{"compound": "BiO2Rb", "space_group": "C2/c, no. 15", "method": "HSE06", "calculated least direct gap [eV]": 2.96, "calculated band gap with spin-orbit coupling [eV]": 2.91}
{"compound": "AsMnO6Sr2", "space_group": "I4/m, no. 87", "system": "at 300 K", "method": "r2SCAN+U", "frequency below which heat is carried in 100 nm grains (50%) [cm-1]": 101, "frequency below which heat is carried in 100 nm grains (90%) [cm-1]": 285}
{"compound": "AlCFO3", "space_group": "P-6, no. 174", "method": "r2SCAN+rVV10", "volume [Å³/atom]": 12.2}
{"compound": "B2Eu3O6", "space_group": "C2/c, no. 15", "method": "HSE06", "calculated least direct gap [eV]": 2.36}
{"compound": "At4Cs3Fr", "space_group": "Im-3m, no. 229", "method": "r2SCAN+D3(BJ)-ATM", "hole mass (harmonic mean over directions) [m_e]": 0.839, "highest zone-centre vibration of the computed cell [cm⁻¹]": 58.87, "energy of mixing from FrAt and CsAt in the Pm-3m structure [meV/atom]": 0.653}
{"compound": "HfPRh5", "space_group": "P4/mmm, no. 123", "method": "r²SCAN", "states at the Fermi level per eV per atom of its element (Hf 5d)": 0.18, "states at the Fermi level per eV per atom of its element (Rh 4d)": 0.59, "states at the Fermi level per eV per atom of its element (P 3p)": 0.12}
{"compound": "AlBaGa2Zn", "space_group": "I-4m2, no. 119", "method": "r²SCAN", "remark": "metallic, and in good metals electrons carry most of the heat", "electronic thermal conductivity by Wiedemann Franz at 300 K [W/(m K)]": 27, "bulk over shear modulus": 1.42, "longitudinal sound speed [km/s]": 4.42, "transverse sound speed [km/s]": 2.66, "mean sound speed [km/s]": 2.95, "Debye temperature [K]": 312, "minimum lattice thermal conductivity [W/(m K)]": 0.69}
{"compound": "Ga2I6InY", "space_group": "R3, no. 146", "method": "r2SCAN+rVV10", "nearest neighbours (Y–I) [Å]": 3.01, "nearest neighbours (Ga–I) [Å]": 3.17, "nearest neighbours (In–I) [Å]": 3.38}
{"compound": "PdRu5V4", "space_group": "P4/mmm, no. 123", "method": "r²SCAN", "bulk modulus [GPa]": 244}
{"compound": "ordered Hf0.5Zr0.5Ta0.25Nb0.75Sn", "space_group": "C2, no. 5", "method": "r²SCAN", "density [g/cm³]": 9.688, "mean distance to the nearest neighbour [Å]": 2.893, "lattice constant a [Å]": 5.731, "lattice constant b [Å]": 15.37, "lattice constant c [Å]": 5.736, "β of the conventional cell [°]": 90.19}
{"compound": "ordered Hf0.5Ti0.5VGe", "space_group": "I4mm, no. 107", "method": "r²SCAN", "nearest neighbours (V–V) [Å]": 2.59, "nearest neighbours (V–Ge) [Å]": 2.61, "nearest neighbours (Ti–Ge) [Å]": 2.66, "nearest neighbours (Hf–Ge) [Å]": 2.67}
{"compound": "CaIrLa3", "space_group": "C2, no. 5", "method": "r²SCAN", "net magnetic moment [μB/atom]": 0.07}
{"compound": "AgCoSc4", "space_group": "F-43m, no. 216", "method": "r²SCAN", "hydrostatic bulk modulus [GPa]": 78.9}
{"compound": "rhombohedral Fe7Th2", "space_group": "R-3m, no. 166", "method": "r²SCAN", "formation energy [eV/atom]": 0.04}
{"compound": "stannite copper zinc germanium selenide", "space_group": "I-42m, no. 121", "method": "r2SCAN + spin-orbit coupling", "remark": "The undoped crystal's own electrons and holes change the coefficient by 10 μV/K or more up to 10¹⁹ per cm³ at 300 K, up to 10²⁰ at 600 K and up to 10²⁰ at 900 K, and the second set's often at heavier doping and lower temperature too. Those values, of which some even have their sign reversed, hang on the gap, and on giving electrons and holes the same relaxation time. r2SCAN usually makes a gap too narrow. HSE06 gives these bands a gap of 0.73 eV", "undoped Seebeck coefficient with scattering by density of states (300 K) [μV/K]": -87, "undoped Seebeck coefficient with scattering by density of states (600 K) [μV/K]": -46, "undoped Seebeck coefficient with scattering by density of states (900 K) [μV/K]": -31}
{"compound": "Ta2Te", "space_group": "P4/nmm, no. 129", "method": "r²SCAN", "plasma energy [eV]": 2.2, "root mean square Fermi speed [×10⁶ m/s]": 0.21, "states of both spins at Fermi level [per eV per atom]": 0.99, "electron phonon coupling lambda": 1.31, "transport electron phonon coupling": 1.27, "phonon energy below which half of the transport coupling lies [meV]": 11}
{"compound": "In4S4Si", "space_group": "Cc, no. 9", "method": "r2SCAN and r2SCAN+rVV10", "remark": "signs depend on the cell's orientation", "electrons' part of the Pockels coefficient (r11) [pm/V]": -1.12, "electrons' part of the Pockels coefficient (r31) [pm/V]": -0.31, "electrons' part of the Pockels coefficient (r33) [pm/V]": -1.24, "electrons' part of the Pockels coefficient (r21) [pm/V]": 0.07, "electrons' part of the Pockels coefficient (r53) [pm/V]": -0.27, "electrons' part of the Pockels coefficient (r42) [pm/V]": 0.25}
{"compound": "ordered Sc0.25In0.5Al0.25N", "space_group": "Pmm2, no. 25", "method": "SevenNet-0 (machine-learned potential)", "lowest optical phonon at the zone centre (negative if imaginary) [cm⁻¹]": -254.2}
{"compound": "Ni2RuY3", "space_group": "P4/mmm, no. 123", "method": "r²SCAN", "colour CIELAB (L*)": 74, "colour CIELAB (a*)": 4, "colour CIELAB (b*)": 3, "colour CIELAB (C*)": 5}
{"compound": "HfZr3C4", "space_group": "Pm-3m", "method": "r²SCAN", "permittivity at 633 nm (ε1)": 3.5, "permittivity at 633 nm (ε2)": 15}
{"compound": "BaIn2PtSn", "space_group": "I4mm, no. 107", "method": "r²SCAN", "formation energy [eV/atom]": -0.74}
{"compound": "CsH3Mg", "space_group": "R-3m, no. 166", "method": "r²SCAN", "highest phonon frequency [cm-1]": 1223, "mean phonon frequency [cm-1]": 565, "Debye temperature of the mean phonon frequency [K]": 1084, "widest phonon gap [cm-1]": 99, "zero point energy [meV/atom]": 105.1, "isochoric specific heat at 298 K [J/(g K)]": 0.443}
{"compound": "F6NbTl", "space_group": "R-3, no. 148", "method": "r²SCAN", "field gradient Vzz (Tl) [×10²¹ V/m²]": -2.56, "field gradient's asymmetry (Tl)": 0.00, "field gradient Vzz (Nb) [×10²¹ V/m²]": -1.22, "field gradient's asymmetry (Nb)": 0.00, "quadrupole coupling size (Nb) [MHz]": 9.45, "highest NQR line (Nb) [MHz]": 1.57}
{"compound": "GaPOSe3", "space_group": "P1", "method": "r²SCAN", "electrons per atom (filled shells, Ga 4s)": 0.9, "band centre from the valence band top (filled shells, Ga 4s) [eV]": -7.19, "electrons per atom (filled shells, Ga 4p)": 1.2, "band centre from the valence band top (filled shells, Ga 4p) [eV]": -3.66, "electrons per atom (filled shells, P 3p)": 1.8, "band centre from the valence band top (filled shells, P 3p) [eV]": -5.25}
{"compound": "BrCuHgSe", "space_group": "Pmma, no. 51", "system": "magnesium atom occupying a copper lattice site (Mg(Cu))", "method": "HSE06", "transition level above valence band (+1/-1) [eV]": 1.64, "transition level below conduction band (+1/-1) [eV]": 0.18}
{"compound": "Cs3Mo6O38P10", "space_group": "P-1, no. 2", "method": "r2SCAN+U", "electrons per atom (filled shells, O 2p)": 5.0, "band centre from the Fermi level (filled shells, O 2p) [eV]": -4.97}
{"compound": "Ca2ZnNAs", "space_group": "P21/m", "system": "(010) surface, 3.8 Å film", "method": "PET-OMAD-S+D3(BJ) (machine-learned potential)", "surface energy [J/m2]": 1.20}
{"compound": "ordered BeAg2Si0.5Ge0.5Se4", "space_group": "Amm2, no. 38", "method": "r²SCAN", "density [g/cm³]": 5.399, "mean distance to the nearest neighbour [Å]": 2.377, "lattice constant a [Å]": 7.559, "lattice constant b [Å]": 7.556, "lattice constant c [Å]": 12.73, "mean distance from the Se site to its 4 nearest neighbours [Å]": 2.479}
{"compound": "bismuth", "space_group": "Pnma, no. 62", "system": "at 2 GPa", "method": "optPBE-vdW", "mean Fermi velocity [10⁵ m/s]": 5.895}
{"compound": "Fe3Co4Ge", "space_group": "P4/mmm", "system": "at 4 GPa", "method": "LDA", "net magnetic moment [μB/atom]": 1.76}
{"compound": "cobalt dioxide", "space_group": "Pnnm, no. 58", "method": "r2SCAN+U", "interband ε2 (3 eV)": 6.5, "interband ε2 (5 eV)": 8.8}
{"compound": "NbNiZn2", "space_group": "P4/mmm, no. 123", "method": "r²SCAN", "mean Bader basin volume (Nb) [Å³]": 16.0, "mean Bader basin volume (Ni) [Å³]": 12.6, "mean Bader basin volume (Zn) [Å³]": 13.2}